Calculated properties

| compound | space group | functional | remark | r2SCAN H₂(g) dissociative chemisorption barrier [eV] | r²SCAN transition state energy for dissociative chemisorption of H₂ [eV] | adsorption energy ΔE_ads of H₂ dissociated into neighboring fragments, calculated with r2SCAN [eV] |
|---|---|---|---|---|---|---|
| α-LiGaO₂ (101̄4) surface | R3̄m, no. 166 | DFT (r2SCAN) | on (10−14), next to Ga and O | 0.885 | 0.88 | 0.13 |